Simulation summary

formula; space group; system; functional; result
Rb3NiO2; P41212; -; r²SCAN; "me* in the ab plane 4.1 m₀; c-axis electron effective mass 14 m₀"
BaTaVO₆; P3, trigonal; valence-band holes; HSE06 + SOC; "thermoelectric power (TEP) at room temperature with doping of 1e+18 per cubic centimetre 606 μV/K; thermoelectric power (TEP) at room temperature with doping of 1e+19 per cubic centimetre 410 μV/K; thermoelectric power (TEP) at room temperature with doping of 1e+20 per cubic centimetre 230 μV/K; thermoelectric power (TEP) at room temperature with doping of 1e+21 per cubic centimetre 135 μV/K"
AlTeS₃; P2₁/c, monoclinic; -; r2SCAN+rVV10; "shear modulus 14.3 GPa; E 35.4 GPa; negative ratio of transverse to axial strain 0.24; density 3.33 g/cm3; bulk modulus of elasticity 22.2 GPa; AU 0.79"
Au₃Cu₅; Cmmm, orthorhombic; under biaxial strain of +2.4% in the (001) plane; HSE; softest optical mode frequency at q = 0 (negative if unstable) 69.57 1/cm
Ta₂NbMo₅; I4/mmm, tetragonal; -; r²SCAN; DOS(EF) 0.50 per eV per atom
AlNb₄Te₈; R3m, rhombohedral; -; r2SCAN+rVV10; "valence band effective density of states Nv at room temperature 2.4e+20 cm⁻³; valence-band separation Ev1 − Ev2 within the VBM spin channel 0.20 eV; depth of the opposite-spin valence-band top below the VBM 0.12 eV"
cadmium hydroxide; P3̄m1, trigonal; -; r2SCAN+rVV10; "mean Bader atomic volume of cadmium 14.7 Å^3; mean Bader atomic volume of oxygen 14.6 Å^3; mean Bader atomic volume of hydrogen 2.3 Å^3"
Ag₄In₃; I4/mmm, tetragonal; -; r²SCAN; "dip position in the reflection spectrum 520 nm; reflectivity at the dip 74 %"
Ca₃YZn₄; P4/mmm, tetragonal; -; r²SCAN; volume 23.9 A^3/atom
Sc₃PS₃ (111) surface; Pm3̄m, cubic; -; r2SCAN+rVV10; surface energy γ 0.89 J/m²
NaNbN₂; R3̄m, rhombohedral; -; r²SCAN; "shortest Nb–N bond length 2.11 Å; shortest Na–N bond length 2.50 Å"
LuCuO₃; Pnma, orthorhombic; -; r²SCAN; "electric field gradient Vzz at Lu -12.5 ×10²¹ V/m²; asymmetry parameter of the electric field gradient at Lu 0.81; Lu NQCC (absolute value) 1054 MHz; highest-frequency Lu NQR line 210 MHz; electric field gradient Vzz at Cu -14.5 ×10²¹ V/m²; asymmetry parameter of the electric field gradient at Cu 0.03"